Simulation summary

- Na2Zn2SbAs in P-4m2: PBEsol cell volume (6 atoms) 133.7 Å³
- rubidium hexafluorocobaltate(III) in I4/mmm: PET-OMat-S (machine-learned potential) unit cell volume 388.1 Å³, number of atoms in the cell 20
- α-bismuth trioxide: r2SCANh cell volume V (20 atoms) 333.4 Å³
- Hf2CrMn2N5 in R3m: r2SCAN+rVV10 cell volume (hexagonal axes, Z = 3) 343.8 Å³
- RuCr3 in Cmcm: PET-OMat-S (machine-learned potential) cell volume (Z = 4) 196.2 Å³
- Sn3Si in P-4m2: PBE unit-cell volume 128.6 Å³, number of formula units Z 1
- filled skutterudite Ru4EuSb12: PET-OMat-S (machine-learned potential) unit-cell volume (34 atoms) 828.3 Å³
- TiWSi2 in Pm: PET-MAD-S 1.6 (machine-learned potential) (remark: doubtful: it relaxed to a cell whose proportions differ from the given one's by over 8%) unit cell volume (Z = 4) 229.1 Å³, volume per atom 14.32 Å³
- YCmBr6 in R3: r2SCAN+rVV10 cell volume V (hexagonal axes, 24 atoms) 843.8 Å³
- LiLuNiSn in F-43m: PBEsol cell volume (Z = 4) 259.5 Å³
- Ga4Ca3O9 in Cmm2: r2SCAN+rVV10 volume of the conventional unit cell 1263 Å³, number of formula units Z 6
- MnNiCu2 in P4/mmm: r2SCAN unit cell volume (Z = 1) 47.52 Å³, volume per atom 11.88 Å³
- Ga2ScN3 in Cmc2_1: HSE06 unit cell volume 294.7 Å³, number of atoms in the cell 24, volume per atom 12.28 Å³
- VCrF5 in C2/c: r2SCAN volume of the unit cell (Z = 4) 364.6 Å³
- AgIrTi4 in P4/mmm: PBEsol unit-cell volume (Z = 1) 95.32 Å³, volume per atom 15.89 Å³
- ReMoS3Se in P3m1: r2SCAN+D3(BJ) unit-cell volume 109.0 Å³, number of formula units Z 1